Simulation summary

## Co3InSn5 (P6/mmm)
DFT-r2SCAN results
magnitude of C_Q(In): 26.4 MHz
maximum indium nuclear quadrupole resonance (NQR) frequency: 4.25 MHz

## trigonal Sr2Bi2S5 (P-3m1)
r2SCAN+rVV10 results
magnitude of C_Q(Bi): 62.4 MHz
maximum bismuth nuclear quadrupole resonance (NQR) frequency: 10.4 MHz

## tetragonal LaPtCuSn2 (I-4m2)
DFT-r2SCAN results
magnitude of C_Q(Cu): 4.16 MHz
maximum copper nuclear quadrupole resonance (NQR) frequency: 2.08 MHz
electric field gradient (EFG) V_zz at tin nuclei: 10.5 ×10²¹ V/m²
tin electric field gradient (EFG) asymmetry parameter: 0.49

## C7H14ClNO2 (P21/m)
r2SCAN+rVV10 results
magnitude of C_Q(Cl): 7.56 MHz
maximum chlorine nuclear quadrupole resonance (NQR) frequency: 4.07 MHz

## orthorhombic BaSr2Au (Cmcm)
r2SCAN+rVV10 results
magnitude of C_Q(Sr): 11.6 MHz
maximum strontium nuclear quadrupole resonance (NQR) frequency: 1.93 MHz

## tetragonal ZrCuZn5 (P4/mmm)
DFT-r2SCAN results
magnitude of C_Q(Cu): 11.1 MHz
maximum copper nuclear quadrupole resonance (NQR) frequency: 5.54 MHz

## La3Cu2Ga (Cmmm)
DFT-r2SCAN results
magnitude of C_Q(Ga): 6.06 MHz
maximum gallium nuclear quadrupole resonance (NQR) frequency: 3.34 MHz

## CaZnGa3 (I4mm)
DFT-r2SCAN results
magnitude of C_Q(Zn): 10.5 MHz
maximum zinc nuclear quadrupole resonance (NQR) frequency: 3.14 MHz

## ScCrRh4In2 (P4/mmm)
DFT-r2SCAN results
magnitude of C_Q(Cr): 2.67 MHz
maximum chromium nuclear quadrupole resonance (NQR) frequency: 1.41 MHz
electric field gradient (EFG) V_zz at rhodium nuclei: -0.64 ×10²¹ V/m²
rhodium electric field gradient (EFG) asymmetry parameter: 0.65

## trigonal RbNaUCl6 (P-31c)
r2SCAN+U results
magnitude of C_Q(Na): 0.214 MHz
maximum sodium nuclear quadrupole resonance (NQR) frequency: 0.107 MHz
electric field gradient (EFG) V_zz at chlorine nuclei: 3.84 ×10²¹ V/m²
chlorine electric field gradient (EFG) asymmetry parameter: 0.44
magnitude of C_Q(Cl): 7.60 MHz
maximum chlorine nuclear quadrupole resonance (NQR) frequency: 3.92 MHz

## tetragonal SrMgIn3 (I-4m2)
DFT-r2SCAN results
magnitude of C_Q(Mg): 5.40 MHz
maximum magnesium nuclear quadrupole resonance (NQR) frequency: 1.62 MHz

## tetragonal Cs2NaPuCl6 (I4/m)
r2SCAN+U results
magnitude of C_Q(Na): 0.013 MHz
maximum sodium nuclear quadrupole resonance (NQR) frequency: 0.007 MHz

## trigonal LaGeI (P-3m1)
r2SCAN+rVV10 results
magnitude of C_Q(Ge): 55.1 MHz
maximum germanium nuclear quadrupole resonance (NQR) frequency: 9.19 MHz
electric field gradient (EFG) V_zz at iodine nuclei: 0.75 ×10²¹ V/m²
iodine electric field gradient (EFG) asymmetry parameter: 0.00
magnitude of C_Q(I): 12.6 MHz
maximum iodine nuclear quadrupole resonance (NQR) frequency: 3.77 MHz

## delafossite CuScO2 (R-3m)
DFT-r2SCAN results
magnitude of C_Q(Sc): 20.2 MHz
maximum scandium nuclear quadrupole resonance (NQR) frequency: 4.33 MHz
electric field gradient (EFG) V_zz at oxygen nuclei: 4.17 ×10²¹ V/m²
oxygen electric field gradient (EFG) asymmetry parameter: 0.00
magnitude of C_Q(O): 2.58 MHz
maximum oxygen nuclear quadrupole resonance (NQR) frequency: 0.775 MHz

## Zn2AsBr (I-42d)
r2SCAN+rVV10 results
magnitude of C_Q(As): 0.987 MHz
maximum arsenic nuclear quadrupole resonance (NQR) frequency: 0.493 MHz
electric field gradient (EFG) V_zz at bromine nuclei: -0.25 ×10²¹ V/m²
bromine electric field gradient (EFG) asymmetry parameter: 0.00
magnitude of C_Q(Br): 1.87 MHz
maximum bromine nuclear quadrupole resonance (NQR) frequency: 0.933 MHz

## Sr3NiGe2O8 (P-3m1)
r2SCAN+U results
magnitude of C_Q(Ge): 37.5 MHz
maximum germanium nuclear quadrupole resonance (NQR) frequency: 6.25 MHz

## tetragonal SrCu2Zn9 (I4_1/amd)
DFT-r2SCAN results
magnitude of C_Q(Cu): 12.4 MHz
maximum copper nuclear quadrupole resonance (NQR) frequency: 6.38 MHz

## TiMoGe4 (Cmmm)
DFT-r2SCAN results
magnitude of C_Q(Mo): 0.781 MHz
maximum molybdenum nuclear quadrupole resonance (NQR) frequency: 0.226 MHz

## Sc2ZrInN (P4/mmm)
DFT-r2SCAN results
magnitude of C_Q(Zr): 74.3 MHz
maximum zirconium nuclear quadrupole resonance (NQR) frequency: 22.3 MHz
electric field gradient (EFG) V_zz at indium nuclei: 1.32 ×10²¹ V/m²
indium electric field gradient (EFG) asymmetry parameter: 0.00
magnitude of C_Q(In): 24.6 MHz
maximum indium nuclear quadrupole resonance (NQR) frequency: 4.10 MHz

## tetragonal Pt2ZnAl (I4/mmm)
DFT-r2SCAN results
magnitude of C_Q(Al): 3.35 MHz
maximum aluminum nuclear quadrupole resonance (NQR) frequency: 1.01 MHz

## monoclinic C11H13BrN2O (P2_1)
r2SCAN+rVV10 results
magnitude of C_Q(Br): 548 MHz
maximum bromine nuclear quadrupole resonance (NQR) frequency: 274 MHz

## tetragonal Rb2NaMnF6 (I4/mmm)
r2SCAN+U results
magnitude of C_Q(Na): 1.97 MHz
maximum sodium nuclear quadrupole resonance (NQR) frequency: 0.983 MHz
electric field gradient (EFG) V_zz at manganese nuclei: -8.94 ×10²¹ V/m²
manganese electric field gradient (EFG) asymmetry parameter: 0.00
magnitude of C_Q(Mn): 71.3 MHz
maximum manganese nuclear quadrupole resonance (NQR) frequency: 21.4 MHz

## LiCaGdS3 (C2/m)
DFT-r2SCAN results
magnitude of C_Q(Ca): 1.30 MHz
maximum calcium nuclear quadrupole resonance (NQR) frequency: 0.253 MHz
electric field gradient (EFG) V_zz at gadolinium nuclei: 0.69 ×10²¹ V/m²
gadolinium electric field gradient (EFG) asymmetry parameter: 0.38
magnitude of C_Q(Gd): 21.3 MHz
maximum gadolinium nuclear quadrupole resonance (NQR) frequency: 10.9 MHz

## tetragonal ScMg2Sn (P4/mmm)
DFT-r2SCAN results
magnitude of C_Q(Mg): 5.28 MHz
maximum magnesium nuclear quadrupole resonance (NQR) frequency: 1.47 MHz
electric field gradient (EFG) V_zz at tin nuclei: 12.9 ×10²¹ V/m²
tin electric field gradient (EFG) asymmetry parameter: 0.00

## Hf2NiRuSb2 (I-42d)
DFT-r2SCAN results
magnitude of C_Q(Ni): 0.656 MHz
maximum nickel nuclear quadrupole resonance (NQR) frequency: 0.328 MHz
electric field gradient (EFG) V_zz at ruthenium nuclei: 0.36 ×10²¹ V/m²
ruthenium electric field gradient (EFG) asymmetry parameter: 0.00
magnitude of C_Q(Ru): 4.03 MHz
maximum ruthenium nuclear quadrupole resonance (NQR) frequency: 1.21 MHz

## Ba2GaAsTe5 (Pnma)
r2SCAN+rVV10 results
magnitude of C_Q(Ga): 11.9 MHz
maximum gallium nuclear quadrupole resonance (NQR) frequency: 6.53 MHz
electric field gradient (EFG) V_zz at arsenic nuclei: -9.93 ×10²¹ V/m²
arsenic electric field gradient (EFG) asymmetry parameter: 0.50
magnitude of C_Q(As): 74.7 MHz
maximum arsenic nuclear quadrupole resonance (NQR) frequency: 38.9 MHz

## Sr2CuGa3Sn4 (P-4m2)
DFT-r2SCAN results
magnitude of C_Q(Cu): 8.27 MHz
maximum copper nuclear quadrupole resonance (NQR) frequency: 4.14 MHz

## orthorhombic Au3In2Ga (Cmcm)
DFT-r2SCAN results
magnitude of C_Q(Ga): 21.5 MHz
maximum gallium nuclear quadrupole resonance (NQR) frequency: 11.2 MHz

## ScZr2Ru5Si2 (P4/mbm)
DFT-r2SCAN results
magnitude of C_Q(Zr): 17.7 MHz
maximum zirconium nuclear quadrupole resonance (NQR) frequency: 4.78 MHz
electric field gradient (EFG) V_zz at silicon nuclei: 0.82 ×10²¹ V/m²
silicon electric field gradient (EFG) asymmetry parameter: 0.12